Simulation summary

At the r²SCAN+rVV10 level, amorphous In92Hf8 oxide (remark: a learned potential made the glass; this method failed its lab check; its conductivities tend to be low) shows a Allen-Feldman thermal conductivity (100 K) of 0.457 W/(m K), a Allen-Feldman thermal conductivity (150 K) of 0.601 W/(m K), a Allen-Feldman thermal conductivity (200 K) of 0.700 W/(m K), a Allen-Feldman thermal conductivity (250 K) of 0.767 W/(m K), a Allen-Feldman thermal conductivity (400 K) of 0.869 W/(m K) and a Allen-Feldman thermal conductivity (500 K) of 0.898 W/(m K).

According to r2SCAN, AgPd3O6 (Cmmm) has a mean Bader basin volume (Ag) of 14.3 Å³, a mean Bader basin volume (Pd) of 12.6 Å³ and a mean Bader basin volume (O) of 10.4 Å³.

At the r2SCAN level, Sc6RhSb2 (P-62m) shows a resistivity times mean free path along worst axis of 60.7 ×10⁻¹⁶ Ω m² and a spin polarisation of current of 42 %.

According to r2SCAN, Sr3Mg4Sn4 (Immm, #71) has an interband ε2 (3 eV) of 18 and an interband ε2 (5 eV) of 4.5.